Computed values

We ran r²SCAN on AcAl<sub>2</sub> (space group P4/nmm, No. 129) and found that its unit-cell volume (6 atoms) is 159.9 Å³.
We ran MACE-MPA-0 (machine-learned potential) on Nd2Ir3Pt (space group R-3m) and found that its cell volume (hexagonal axes) is 346.4 Å³, its number of atoms in the cell is 18 and its volume per atom is 19.25 Å³.
When Co2Sb3 (space group R-3c) is calculated with GGA-PBEsol, the cell volume V (hexagonal axes) is 559.8 Å³ and the number of formula units Z is 6.
We ran MACE-MPA-0 (machine-learned potential) on CuCd<sub>2</sub>GaS<sub>4</sub> (space group I-42m, No. 121) and found that its cell volume V is 361.6 Å³, its number of formula units Z is 2 and its volume per atom is 22.60 Å³.
When CaGaSiN<sub>3</sub> (space group Cc, No. 9) is calculated with HSE, the cell volume V is 288.7 Å³ and the number of formula units Z is 4.
We ran r²SCAN on MgIrZn2O6 (space group R3) and found that its unit cell volume (hexagonal axes, 30 atoms) is 314.4 Å³.
We ran r²SCAN on SrMgAgAu<sub>2</sub> (space group I-4m2, No. 119) and found that its unit cell volume (Z = 2) is 229.5 Å³ and its volume per atom is 22.95 Å³.
When Zr<sub>3</sub>SnO<sub>8</sub> (space group I-42m, No. 121) is calculated with rigid-ion Morse (force field), the cell volume is 265.6 Å³ and the number of atoms in the cell is 24.
We ran PET-OMat-S (machine-learned potential) on LiMnOS (space group P3m1) and found that its unit cell volume (4 atoms) is 51.94 Å³ and its volume per atom is 12.98 Å³.
When Ir<sub>4</sub>Mg<sub>2</sub>CdSi (space group Fmm2, No. 42) is calculated with HSE12s, the unit cell volume (Z = 4) is 458.6 Å³.
When Mn<sub>3</sub>Ni<sub>2</sub> (space group Immm, No. 71) is calculated with PET-OMat-S (machine-learned potential), the volume of the conventional unit cell (Z = 2) is 109.7 Å³ and the volume per atom is 10.97 Å³.
When TaSe<sub>2</sub>Br<sub>2</sub> (space group C2/m, No. 12) is calculated with HSE06+D3, the unit-cell volume is 480.2 Å³ and the number of formula units Z is 4.
We ran SevenNet-0 (machine-learned potential) on Ti4AuAg (space group Cmmm) and found that its unit cell volume is 206.7 Å³, its number of formula units Z is 2 and its volume per atom is 17.23 Å³.
When Cr2AsO6 (space group P42/mnm) is calculated with r2SCAN+U, the cell volume (Z = 2) is 170.5 Å³.
When MoO (space group R3m) is calculated with r²SCAN, the unit cell volume (hexagonal axes, Z = 3) is 69.00 Å³.
We ran r2SCAN+D4 on Sb<sub>2</sub>AsTe<sub>2</sub> (space group C2/m, No. 12) and found that its unit cell volume is 617.0 Å³ and its number of formula units Z is 4.
When K2Al2SeS3 (space group Cm) is calculated with GGA-PBEsol, the volume of the conventional unit cell is 335.2 Å³ and the number of atoms in the cell is 16.
When ZrTa<sub>2</sub>SiC<sub>4</sub> (space group P3m1, No. 156) is calculated with PET-OMat-S (machine-learned potential), the conventional cell volume (Z = 1) is 110.9 Å³ and the volume per atom is 13.86 Å³.
When MgNiFeSnSe<sub>4</sub> (space group Pmmn, No. 59) is calculated with r2SCAN+rVV10, the cell volume is 346.7 Å³, the number of formula units Z is 2 and the volume per atom is 21.67 Å³.
When Sr<sub>2</sub>Al<sub>3</sub> (space group Fdd2, No. 43) is calculated with optB88-vdW, the cell volume V is 1121 Å³ and the number of formula units Z is 8.
We ran HSE on Y<sub>2</sub>Ru<sub>4</sub>Ge<sub>2</sub>AsP (space group Amm2, No. 38) and found that its cell volume V (20 atoms) is 337.0 Å³ and its volume per atom is 16.85 Å³.
We ran GGA-PBEsol on Pt<sub>8</sub>GaGe<sub>2</sub> (space group Immm, No. 71) and found that its unit cell volume (22 atoms) is 335.0 Å³ and its volume per atom is 15.23 Å³.
We ran Stillinger-Weber (force field) on Hg6S2SeTe3 (space group Cm) and found that its volume of the conventional unit cell (24 atoms) is 711.3 Å³.
We ran rev-vdW-DF2 on BiScTe<sub>3</sub> (space group R3m, No. 160) and found that its unit cell volume (hexagonal axes, Z = 3) is 479.1 Å³.